- Rb2HfClBr5 in No. 107, neutral rubidium monovacancy, 36-atom simulation cell, with respect to the elemental phases: r²SCAN+D3(BJ)-ATM (remark: doubtful: the cell's symmetry or starting geometry may have kept it from a lower structure) energy of formation 5.38 eV
- α-V2O5: HSE06 calculated energy band gap 3.73 eV; vs experimental value: band gap 2.3 eV